Simulation summary

HISS gives Ge5Sn3 [R3m] a volume of the unit cell (hexagonal axes, 24 atoms) of 642.4 Å³.

PBEsol gives Zr2IrPtSi2 [Pmn21] a unit cell volume of 190.8 Å³ and a number of formula units Z of 2.

PBEsol predicts that As2La [P21/m, #11] has a volume of the unit cell (6 atoms) of 140.7 Å³.

r²SCAN gives tetragonal O3SrTi [I4/mcm, #140] a volume of the unit cell (Z = 4) of 238.3 Å³.

PBEsol predicts that AsCdPSr2 [Cmc21, #36] has a cell volume V (Z = 4) of 540.8 Å³.

optB88-vdW gives Co6Ga2HfNbTa2 [P3m1, #156] a cell volume of 160.7 Å³ and a number of formula units Z of 1.

r²SCAN predicts that BC3K2N3 [Fdd2, #43] has a cell volume V of 1278 Å³ and a number of formula units Z of 8.

PET-MAD-S 1.6 (machine-learned potential) predicts that Sc5InN6 [C2/m] has a unit-cell volume of 276.7 Å³ and a number of formula units Z of 2.

r²SCAN gives Sn2Ge2Se3Te [P4/mmm] a cell volume of 208.7 Å³, a number of formula units Z of 1 and a volume per atom of 26.09 Å³.

HSE06 predicts that AuK3Na2O2Te [P-4m2, #115] has a volume of the unit cell of 243.0 Å³, a number of formula units Z of 1 and a volume per atom of 27.00 Å³.

r²SCAN predicts that Ta4Rh5Sb5 [I-4] has a conventional cell volume of 577.9 Å³ and a number of formula units Z of 2.

r²SCAN gives Y5Sn3 [P63/mcm] a volume of the unit cell (Z = 2) of 458.1 Å³.

PBEsol gives CrIr2Ni [I-4m2, #119] a volume of the unit cell of 100.9 Å³ and a number of formula units Z of 2.

LAK predicts that RuRh [P-6m2] has a volume of the unit cell (Z = 1) of 28.55 Å³.

r²SCAN gives Ba3O9SnTi2 [Cmmm, #65] a unit-cell volume (30 atoms) of 397.0 Å³.

GFN1-xTB (tight binding) gives MoNb2S2Se4 [P3m1, #156] (remark: doubtful: it relaxed to a cell whose proportions differ from the given one's by over 8%) a unit cell volume of 163.7 Å³, a number of atoms in the cell of 9 and a volume per atom of 18.19 Å³.